Computed values

crystal; space group; case; theory; remark; result
tetragonal Ni6GaTe2; I4mm; -; r²SCAN; -; bandgap calculated with spin–orbit coupling (SOC) 0.00 eV
simmonsite (Na2LiAlF6); -; holes; HSE06 + spin-orbit coupling; The holes are so heavy that they may hop rather than move in bands, which the calculation assumes; "Seebeck coefficient at 900 K and a carrier concentration of 1e+18 cm⁻³ 951 μV K⁻¹; Seebeck coefficient at 900 K and a carrier concentration of 1e+19 cm⁻³ 753 μV K⁻¹; Seebeck coefficient at 900 K and a carrier concentration of 1e+20 cm⁻³ 555 μV K⁻¹; Seebeck coefficient at 900 K and a carrier concentration of 1e+21 cm⁻³ 357 μV K⁻¹"
monoclinic Sr5Ge2N6; C2/c; interstitial strontium; r²SCAN with HSE06 band edges; further charges may be stable; "transition level ε(+2/+1) measured from the VBM 2.48 eV; transition level ε(+2/+1) measured down from the CBM 0.03 eV; transition level ε(+1/0) measured from the VBM 2.50 eV; transition level ε(+1/0) measured down from the CBM 0.01 eV"
HfNiCu; Cmcm; -; r²SCAN; -; "first-neighbor distance r(Cu–Cu) 2.48 Å; minimum nickel–copper bond distance d_min 2.50 Å; minimum hafnium–nickel bond distance d_min 2.63 Å"
rhombohedral MnCr2HfS6; R3; -; r²SCAN + spin-orbit coupling; -; spin magnetization 0.06 T
Zn2TiO4; P4322; Zn on Ti's site, in the growth that favours it most; r²SCAN with HSE06 band edges; -; formation energy (EF = Eg/2) 1.29 eV
orthorhombic Rb4Cd2PbSn; Amm2; -; r²SCAN shifted to the HSE06 gap + spin-orbit coupling; -; "a-axis refractive index at 589 nm 4.16; real part of the refractive index for E ∥ b at 589 nm 2.40; c-axis refractive index at 589 nm 4.31"
tetragonal NiRhTeO6; P4_2nm; temperature: 300, mass of: Rh, mass: 45.0; Boltzmann equation in the hybrid HSE06, with Rh's mass set to 45; without scattering by spins; "average lattice thermal conductivity at 300 K from the Boltzmann transport equation (HSE06, mass of one element changed) 28.30 W/m-K; lattice thermal conductivity along the most conductive direction at 300 K from the Boltzmann transport equation (HSE06, atomic mass of one element changed) 32.39 W/m-K; lattice thermal conductivity along the least conductive direction at 300 K (BTE, HSE06, atomic mass of one element changed) 26.26 W/m-K; lattice thermal conductivity anisotropy ratio κ_max/κ_min at 300 K (BTE, HSE06, one element's mass changed) 1.23; average κL without isotope scattering at 300 K (HSE06 BTE, one element's mass modified) 29.17 W/m-K; lattice thermal conductivity along the a axis at 300 K from the Boltzmann transport equation using HSE06, with the mass of one element altered 26.26 W/m-K"